Simulation summary

Compound  Space group  System  Method  Remark  Result
monoclinic AgSnTeO6  C2/c  -  HSE06 hybrid DFT  -  max. abs. magnetic moment per Ag atom (within atomic spheres) 0.55 Bohr magnetons
trigonal V2C  P-3m1  -  r2SCAN meta-GGA  -  resistivity at 300 K with current parallel to a 26 μΩ·cm; electrical resistivity along the c axis at 300 K 21 μΩ·cm
rhombohedral CrZr3Te8  R-3m  -  r²SCAN+rVV10  -  DOS(E_F) (with SOC) 0.24 per eV per atom
tetragonal CrAu8  I4/mmm  (1 1 0) slab, 12.2 Å slab  HSE06 hybrid DFT  -  WF 4.9 eV
rhombohedral Bi2AsS  R-3m  -  r²SCAN+rVV10  -  mean Bader effective charge Q_B of Bi 0.82 e; mean Bader effective charge Q_B of As -0.73 e; mean Bader effective charge Q_B of S -0.90 e
Mg2Pb2SnS5  R3m  -  PET-OMat-S (machine-learned potential)  -  softest optical mode frequency at q = 0 (negative if unstable) 34.52 cm^-1
4H-CdBr2  -  free carriers (electrons)  r²SCAN with spin–orbit coupling  -  peak τ-scaled power factor σS²/τ at 300 K 2.2 ×10¹⁰ W/(m K² s); peak τ-scaled power factor σS²/τ at 600 K 6.1 ×10¹⁰ W/(m K² s)
rhombohedral RbBe2PuCl8  R-3  -  r²SCAN+U  -  calculated lowest direct bandgap 1.93 eV; calculated E_gap with SO coupling 1.82 eV
sillimanite (Al2SiO5)  Pnma  Al on Si's site, in the growth that favours it most  r²SCAN with HSE06 band edges  -  E_form at the VBM (q = +1) 2.34 eV; E_form at the VBM (q = 0) 2.14 eV; E_form at the VBM (q = -1) 3.77 eV
tetragonal Bi3O2Se3  I4/mmm  (1 0 1) slab, Bi termination above O, Se and Bi, from the bulk band edges  HSE06 hybrid DFT  -  surface electron affinity 3.9 eV
MgO  -  B–Al defect pair (B(Mg)–Al(Mg))  HSE06 hybrid DFT  Al_Mg–B_Mg can rearrange into a lower defect  association energy ((Al(Mg)-B(Mg))^2+ formed from Al(Mg)^+ + B(Mg)^+, isolated defects minus complex) -0.01 eV; association energy ((Al(Mg)-B(Mg))^+ formed from Al(Mg)^+ + B(Mg)^0, isolated defects minus complex) 0.24 eV
tetragonal ScTi4Pt5  P4/mmm  -  r2SCAN meta-GGA  -  Drude plasma frequency 4.85 eV; square root of the mean-square Fermi velocity 4.83 ×10⁵ m/s; ρ·λ 10.6 ×10⁻¹⁶ Ω m²; smallest principal plasma frequency 4.69 eV; maximum plasma frequency 5.15 eV; ρ_0λ along the best axis 10.3 ×10⁻¹⁶ Ω m²
Pd2PtZn4  Cmmm  -  r2SCAN meta-GGA  -  CIELAB lightness L* 82; a* 4; b* 6; chroma C* 7
half-Heusler VCoGe  -  -  r2SCAN meta-GGA  signs depend on the cell's orientation  piezoelectric modulus e14 -1.66 C m⁻²
tetragonal Bi2NiO6  P42/mnm  -  r²SCAN+U  -  u_rms of Bi along c at 298 K 0.054 Å; rms displacement of Bi perpendicular to c at 298 K 0.064 Å; u_rms of Ni along c at 298 K 0.060 Å; rms displacement of Ni perpendicular to c at 298 K 0.072 Å; u_rms of O along c at 298 K 0.071 Å; rms displacement of O perpendicular to c at 298 K 0.098 Å
orthorhombic LaMg2VN4  Pmn21  -  r2SCAN meta-GGA  -  Fröhlich coupling constant α for holes 2.30; binding energy E_pol of a hole polaron 161 meV; effective mass of the hole polaron 3.4 m_e; effective longitudinal optical phonon frequency 68 meV